{"formula": "Ca₃Cu₃Al₈", "sg": "No. 12", "xc": "r2SCAN", "average Bader charge of Ca [e]": 1.30, "average Bader charge of Cu [e]": -1.71, "average Bader charge of Al [e]": 0.15}
{"formula": "CsZnInAs₂", "sg": "No. 12", "xc": "HSE06", "computed min. direct gap [eV]": 1.22, "computed band gap with SOC [eV]": 1.12}